DFT results

r2SCAN+rVV10 gives trigonal Ca₂SnBr₆ (P3̄1m) an electron mass m* in the basal (ab) plane of 1.2 m_0 and an electron effective mass along the c axis of 5.2 m_0. r²SCAN predicts that orthorhombic Cs₂AgF₄ (Cmce) has an electron effective mass along the c axis of 1.7 m_0 and a conduction-band effective mass along b of 1.7 m_0. r2SCAN+rVV10 predicts that triclinic C₃₄H₂₄N₆O₁₀Zn₂ (P1̄) has an electron effective mass at 18° from the b axis of 7.4 m_0, an effective electron mass at 25° to the [101̄] direction of 9.2 m_0 and an effective electron mass at 10° to the [11̄1] direction of 20 m_0. r2SCAN+rVV10 gives CsNaPtAs2 (Cmcm) a m_e* along a of 0.41 m_0, an electron effective mass along the c axis of 2.1 m_0 and a conduction-band effective mass along b of 5.1 m_0. r2SCAN+rVV10 gives orthorhombic CsAu₂PSe₄ (I222) an electron effective mass along the c axis of 0.66 m_0, a conduction-band effective mass along b of 0.76 m_0 and a m_e* along a of 1.7 m_0. r2SCAN+rVV10 gives monoclinic CrAmO₆ (C2) an effective electron mass at 6° to the [101̄] direction of 2.2 m_0 and an effective electron mass at 5° to the [101] direction of 5.2 m_0. r2SCAN+U gives orthorhombic CsMnPO₄ (Pna2₁) a conduction-band effective mass along b of 0.47 m_0, an electron effective mass along the c axis of 0.47 m_0 and a m_e* along a of 0.52 m_0. r²SCAN predicts that orthorhombic Eu₃BiV₄O₁₆ (C222) has a m_e* along a of 13 m_0. r2SCAN+rVV10 gives triclinic C₁₈H₁₇N₃ (P1̄) an effective electron mass at 3° to the [011̄] direction of 1.9 m_0 and an effective electron mass at 11° to the [011] direction of 36 m_0. r2SCAN+rVV10 gives monoclinic CsK₂Na₃Br₆ (C2/m) an effective electron mass at 5° to the [101̄] direction of 0.36 m_0 and an electron effective mass perpendicular to that direction of 0.37 m_0. r2SCAN+U predicts that monoclinic Ca₃Co₂Si₄O₁₄ (C2/c) has an electron effective mass along the c axis of 1.6 m_0. r²SCAN gives Na4MgSi2Se6 (C2) a conduction-band effective mass along b of 0.50 m_0, an effective electron mass at 5° to the [101] direction of 0.65 m_0 and a [101̄]-direction electron mass of 4.0 m_0. r²SCAN gives α-Na₂S₂ (P6̄2m) an electron mass m* in the basal (ab) plane of 3.1 m_0 and an electron effective mass along the c axis of 0.15 m_0. r²SCAN predicts that rhombohedral Li₂CdGeCl₆ (R3) has an electron mass m* in the basal (ab) plane of 1.4 m_0 and an electron effective mass along the c axis of 0.82 m_0. r2SCAN+rVV10 gives rhombohedral TlErSe₂ (R3̄m) an electron mass m* in the basal (ab) plane of 0.90 m_0 and an electron effective mass along the c axis of 0.73 m_0. r2SCAN+rVV10 predicts that monoclinic YNpCl₆ (C2) has a conduction-band effective mass along b of 17 m_0, an effective electron mass at 9° to the [101̄] direction of 21 m_0 and an effective electron mass at 15° to the [101] direction of 47 m_0. r²SCAN predicts that tetragonal BaHfN₂ (P4/nmm) has an electron mass m* in the basal (ab) plane of 0.22 m_0. r²SCAN predicts that monoclinic Ca₂Nb₂O₇ has a m_e* along a of 0.98 m_0, a conduction-band effective mass along b of 2.5 m_0 and an electron effective mass perpendicular to the ab plane of 14 m_0. r2SCAN+rVV10 gives orthorhombic PtS₂ (Pbca) a conduction-band effective mass along b of 0.45 m_0, a m_e* along a of 0.63 m_0 and an electron effective mass along the c axis of 1.4 m_0. r²SCAN gives rhombohedral SrSiF₆ (R3̄m) an electron mass m* in the basal (ab) plane of 0.52 m_0 and an electron effective mass along the c axis of 0.52 m_0. r2SCAN+rVV10 gives C14H18Ag2Br4N2 (P21/c) a m_e* along a of 3.7 m_0, an electron effective mass perpendicular to the ab plane of 8.7 m_0 and a conduction-band effective mass along b of 44 m_0. r²SCAN gives monoclinic Rb₂TlF₃ (C2/m) an electron effective mass m_e* at 5° from a of 0.71 m_0, a conduction-band effective mass along b of 0.74 m_0 and a m_e* at 5° from the ab-plane normal of 0.79 m_0. r²SCAN predicts that orthorhombic GaAm₃O₆ (Cmc2₁) has a m_e* along a of 18 m_0 and an electron effective mass along the c axis of 18 m_0. r2SCAN+rVV10 predicts that orthorhombic Rb₅HCl₄ (Immm) has a conduction-band effective mass along b of 0.55 m_0, a m_e* along a of 0.56 m_0 and an electron effective mass along the c axis of 4.0 m_0. r²SCAN predicts that MgGaRhO4 (P4122) has an electron mass m* in the basal (ab) plane of 0.61 m_0 and an electron effective mass along the c axis of 6.0 m_0. r2SCAN+rVV10 gives monoclinic Rb₂TmYTe₄ (P2/m) a conduction-band effective mass along b of 0.45 m_0, an electron effective mass m_e* at 4° from a of 0.46 m_0 and a m_e* at 4° from the ab-plane normal of 0.75 m_0. r²SCAN predicts that monoclinic MgMnPa₂O₈ (C2) has an electron mass in a direction 6° away from the perpendicular to the b–c plane of 2.2 m_0, a conduction-band effective mass along b of 8.1 m_0 and an electron effective mass in a direction tilted 6 degrees from the c axis of 13 m_0. r²SCAN gives CsRbCO3 (C2/c) an electron effective mass in a direction tilted 8 degrees from the c axis of 0.37 m_0 and an electron effective mass perpendicular to that direction of 0.61 m_0. r²SCAN predicts that Li4YNp3Se8 (R-3m) has an electron mass m* in the basal (ab) plane of 0.42 m_0 and an electron effective mass along the c axis of 0.63 m_0. r2SCAN+rVV10 gives monoclinic SrIn₂As₂ (P2/m) an electron effective mass in a direction tilted 15 degrees from the c axis of 0.26 m_0 and an electron effective mass perpendicular to that direction of 0.11 m_0. r²SCAN predicts that orthorhombic LiTiO(AsO₄) (Pnma) has a conduction-band effective mass along b of 3.3 m_0 and a m_e* along a of 32 m_0. r2SCAN+rVV10 gives monoclinic KLaSiS₄ (P2₁) a conduction-band effective mass along b of 1.1 m_0, an effective electron mass at 14° to the [101̄] direction of 1.4 m_0 and an effective electron mass at 2° to the [101] direction of 3.5 m_0.